Simulation summary

non-crystalline Ga$_{40}$O$_{60}$ (at.%), Au atom occupying a Ga site by HSE (remark: this method failed its lab check; a learned potential made the glass) → σ[ε(+1/0)] over sites, level referenced to the VBM 0.16 eV, σ[ε(0/-1)] over sites, level referenced to the VBM 0.20 eV, σ[ε(-1/-2)] over sites, level referenced to the VBM 0.20 eV, σ[ε(0/-2)] over sites, level referenced to the VBM 0.19 eV
non-crystalline Al$_{42.86}$N$_{14.29}$O$_{42.86}$ (at.%), Au atom occupying an Al site by HSE (remark: this method failed its lab check in oxides; a learned potential made the glass; the carrier often lies away from the defect) → σ[ε(+1/0)] over sites, level referenced to the VBM 0.37 eV